Calculated properties

Compound  Symmetry  Functional  Hill-averaged shear modulus G_H [GPa]  E_VRH [GPa]  Elastic stiffness constant C11 [GPa]  Elastic stiffness constant C12 [GPa]  Elastic stiffness constant C13 [GPa]  Elastic stiffness constant C33 [GPa]
CNbV  #156  PET-OMAD-S (machine-learned potential)  70.58  189.8  382.1  113.3  122.8  355.1